Computed values

crystal  space group  case  theory  freestanding-film absorptance A(589 nm) [%]  freestanding-film absorptance A(193 nm) [%]
scandium orthotantalate  P2/m  isolated sheet, 2 layers  r2SCAN+D3(BJ)  0.000  15.24